Computed values

| Formula | Symmetry | Functional | Remark | Result |
|---|---|---|---|---|
| MoRuCoAl | Pmmm | BEEF-vdW | another spin order may be lower | magnetic moment 1.66 μB/formula unit |
| ScZrN2 | I41/amd | revTPSS | - | net magnetic moment 0.00 μB/formula unit |
| Ag1 O4 Ru1 | I4$_{1}$/a | r²SCAN | - | total spin moment 0.00 μB/formula unit |
| Li2SrCrO4 | I-42m | LC-ωPBE | other calculations of this phase find no net moment | magnetic moment per formula unit 2.0 μB |
| Rb2LiFeF6 | P-3m1 | PBEsol | other calculations of this phase find no net moment | total spin moment 5.0 μB per formula unit |
| Mg1 O3 Pt1 | P2$_{1}$/c | r²SCAN | - | net magnetic moment 0.00 μB per formula unit |
| As1 Ge1 U1 | I4/mmm | r²SCAN | - | total magnetization per formula unit 0.00 Bohr magnetons |
| C3 Cr1 Ta2 | Immm | PBE | another spin order may be lower | net moment 2.25 μB/formula unit |